Simulation summary

Calculations on Re2Os in P6_3/mmc with r²SCAN+rVV10 yield a unit cell volume (6 atoms) of 86.22 Å³.

With PET-OMat-S (machine-learned potential), we obtain for MnCo4Ni3 in P-4m2 a unit cell volume of 88.55 Å³ and a number of formula units Z of 1.

Calculations on yttrium oxycarbonate (Y2O2(CO3)) in C2/c with r2SCAN yield a unit cell volume of 1163 Å³, a number of formula units Z of 12 and a volume per atom of 12.11 Å³.

With HSE06, we obtain for ordered ZnS0.25Te0.75 in R3m a unit cell volume (hexagonal axes, 24 atoms) of 640.2 Å³.

Calculations on Pt2Se3 in C2/m with r2SCAN yield a unit cell volume of 429.8 Å³ and a number of formula units Z of 4.

Calculations on LaAuPt2 in Cmcm with PET-MAD-S 1.6 (machine-learned potential) yield a unit cell volume (16 atoms) of 334.8 Å³.

Calculations on CuNiFeTe3 in P2_1/m with r²SCAN+rVV10 yield a unit cell volume of 266.5 Å³, a number of formula units Z of 2 and a volume per atom of 22.21 Å³.

With r2SCAN, we obtain for Ti5NiZn4 in P4/mmm a unit cell volume of 149.6 Å³ and a number of formula units Z of 1.

With PET-OMat-S (machine-learned potential), we obtain for Sc2Fe3RuC2P2 in Cm a unit cell volume of 245.9 Å³, a number of formula units Z of 2 and a volume per atom of 12.29 Å³.

Calculations on ScSb3Se2Te4 in Pm with r²SCAN+D3(BJ) yield a unit cell volume (Z = 1) of 305.9 Å³.

Calculations on Mg2TiSiO6 in R3 with PBEsol yield a unit cell volume (hexagonal axes, 30 atoms) of 284.6 Å³.

With r²SCAN+D4, we obtain for BaSrAl2Ga2O8 in P-3 a unit cell volume of 195.0 Å³ and a number of formula units Z of 1.

Calculations on fcc rhodium with PW91 yield a unit cell volume of 56.73 Å³ and a number of atoms in the cell of 4.

Calculations on TaSiAs in P4/nmm with PBE yield a unit cell volume of 97.86 Å³ and a number of formula units Z of 2.

With r²SCAN+U+rVV10, we obtain for Cs5RbZnCoO5 in Cm a unit cell volume (Z = 2) of 642.7 Å³.

Calculations on CsCuHgS2 in I-4m2 with r2SCAN yield a unit cell volume (Z = 2) of 250.0 Å³ and a volume per atom of 25.00 Å³.

With SOGGA, we obtain for Ra2LaAsO6 in Fm-3m a unit cell volume (40 atoms) of 599.6 Å³.

With PBE, we obtain for MnPdNiGe in F-43m a unit cell volume (16 atoms) of 220.1 Å³.

With HSEsol, we obtain for Hg4ZnSe2Te3 in Imm2 a unit cell volume of 606.4 Å³, a number of formula units Z of 2 and a volume per atom of 30.32 Å³.

With PBEsol, we obtain for BAl3As3Sb in Ima2 a unit cell volume (32 atoms) of 697.3 Å³ and a volume per atom of 21.79 Å³.

Calculations on Mg2HfZn3 in P4/mmm with MS1 yield a unit cell volume of 103.0 Å³, a number of atoms in the cell of 6 and a volume per atom of 17.16 Å³.

Calculations on KLiSn4I10 in I422 with r2SCAN yield a unit cell volume of 1239 Å³ and a number of atoms in the cell of 32.

Calculations on HgGa2Se4 in P-42m with LDA yield a unit cell volume of 172.3 Å³ and a number of atoms in the cell of 7.

Calculations on Cs2AuTi9N12 in P-1 with r2SCAN yield a unit cell volume of 390.0 Å³ and a number of atoms in the cell of 24.

With r²SCAN+rVV10, we obtain for Te2SO7 in Pmn2_1 a unit cell volume of 284.4 Å³, a number of formula units Z of 2 and a volume per atom of 14.22 Å³.

With r2SCAN, we obtain for Fe4RhPt4B in P1 a unit cell volume of 133.4 Å³ and a number of atoms in the cell of 10.

With PET-MAD-S 1.6 (machine-learned potential), we obtain for rock-salt cesium chloride in Fm-3m a unit cell volume (8 atoms) of 341.2 Å³.

With r2SCAN, we obtain for Sc4Pd2AuZn in R-3m a unit cell volume (hexagonal axes) of 442.3 Å³ and a number of atoms in the cell of 24.

Calculations on Zn3Bi2S2Cl8 in C2/m with PBE+D3(BJ) yield a unit cell volume (Z = 2) of 711.5 Å³.

Calculations on PbZrN2 in R-3m with vdW-DF3-opt2 yield a unit cell volume (hexagonal axes, Z = 3) of 176.9 Å³.

Calculations on Li2TlAs in Fm-3m with PBEsol yield a unit cell volume (Z = 4) of 292.2 Å³.

With SevenNet-0 (machine-learned potential), we obtain for copper germanium selenide (Cu2GeSe3) in Cmc2_1 a unit cell volume of 534.6 Å³, a number of atoms in the cell of 24 and a volume per atom of 22.28 Å³.